First-principles data

r2SCAN predicts that Na2LiBe2H7 (P-421m) has an electron DOS mass mde of 2.3 m_0, an effective density of states for electrons at T = 300 K of 8.9e+19 per cm³, an energy separation to the next conduction band of 0.00 eV, a hole effective mass of 2.2 m_0, a hole density-of-states effective mass of 6.4 m_0 and an effective density of states for holes at T = 300 K of 4.1e+20 per cm³. r²SCAN+rVV10 predicts that C15H16N2O3 (P-1) has an electron DOS mass mde of 6.6 m_0, an effective density of states for electrons at T = 300 K of 4.3e+20 per cm³, an energy separation to the next conduction band of 0.15 eV, a hole effective mass of 5.7 m_0, a hole density-of-states effective mass of 6.1 m_0 and an effective density of states for holes at T = 300 K of 3.8e+20 per cm³. r²SCAN+rVV10 gives C14H18Br2N2Pd (P-1) an electron DOS mass mde of 12 m_0, an effective density of states for electrons at T = 300 K of 1e+21 per cm³, an energy separation to the next conduction band of 0.55 eV, a hole effective mass of 8.0 m_0, a hole density-of-states effective mass of 8.3 m_0 and an effective density of states for holes at T = 300 K of 6e+20 per cm³. r2SCAN gives Ra2CmSbO6 (Fm-3m) an electron DOS mass mde of 0.33 m_0, an effective density of states for electrons at T = 300 K of 4.8e+18 per cm³, an energy separation to the next conduction band of the same spin of 0.73 eV, a hole effective mass of 1.5 m_0, a hole density-of-states effective mass of 4.1 m_0 and an effective density of states for holes at T = 300 K of 2.1e+20 per cm³. r²SCAN+U+rVV10 predicts that Cs4Mn3InCl12 (Im-3m) has an electron DOS mass mde of 2.5 m_0, an effective density of states for electrons at T = 300 K of 1e+20 per cm³, an energy separation to the next conduction band of the same spin of 2.01 eV, a hole effective mass of 0.88 m_0, a hole density-of-states effective mass of 0.80 m_0 and an effective density of states for holes at T = 300 K of 1.8e+19 per cm³. r²SCAN+rVV10 gives Tl2BiCuCl6 (I4mm) an electron DOS mass mde of 1.0 m_0, an effective density of states for electrons at T = 300 K of 2.6e+19 per cm³, an energy separation to the next conduction band of 1.10 eV, a hole effective mass of 0.57 m_0, a hole density-of-states effective mass of 1.4 m_0 and an effective density of states for holes at T = 300 K of 4.2e+19 per cm³. r²SCAN+rVV10 gives LiBa2AsO (P21/m) an electron DOS mass mde of 0.75 m_0, an effective density of states for electrons at T = 300 K of 1.6e+19 per cm³, an energy separation to the next conduction band of 0.75 eV, a hole effective mass of 0.66 m_0, a hole density-of-states effective mass of 2.1 m_0 and an effective density of states for holes at T = 300 K of 7.4e+19 per cm³. r²SCAN+rVV10 gives K2LaNpS4 (P2/m) an electron DOS mass mde of 1.2 m_0, an effective density of states for electrons at T = 300 K of 3.3e+19 per cm³, an energy separation to the next conduction band of the same spin of 0.03 eV, a hole effective mass of 6.2 m_0, a hole density-of-states effective mass of 6.0 m_0 and an effective density of states for holes at T = 300 K of 3.7e+20 per cm³. r2SCAN predicts that CaEuH2Br2 (P4mm) has an electron DOS mass mde of 0.53 m_0, an effective density of states for electrons at T = 300 K of 9.7e+18 per cm³, an energy separation to the next conduction band of the same spin of 0.72 eV, a separation between Ec↑ and Ec↓ of 0.24 eV, a hole density-of-states effective mass of 39 m_0 and an effective density of states for holes at T = 300 K of 6.2e+21 per cm³. r2SCAN gives Zr2TiNi4Sb4 (I-42m) an electron DOS mass mde of 2.2 m_0, an effective density of states for electrons at T = 300 K of 8.3e+19 per cm³, an energy separation to the next conduction band of 0.00 eV, a hole effective mass of 0.71 m_0, a hole density-of-states effective mass of 2.1 m_0 and an effective density of states for holes at T = 300 K of 7.7e+19 per cm³. r²SCAN+U gives K2MgNiF6 (P4/mmm) an electron DOS mass mde of 6.1 m_0, an effective density of states for electrons at T = 300 K of 3.8e+20 per cm³, an energy separation to the next conduction band of the same spin of 0.16 eV, a hole effective mass of 17 m_0, a hole density-of-states effective mass of 20 m_0 and an effective density of states for holes at T = 300 K of 2.2e+21 per cm³. r²SCAN+rVV10 predicts that C2H9GeNO (Pnma) has an electron DOS mass mde of 1.4 m_0, an effective density of states for electrons at T = 300 K of 3.9e+19 per cm³, an energy separation to the next conduction band of 0.39 eV, a hole effective mass of 2.4 m_0, a hole density-of-states effective mass of 4.8 m_0 and an effective density of states for holes at T = 300 K of 2.6e+20 per cm³.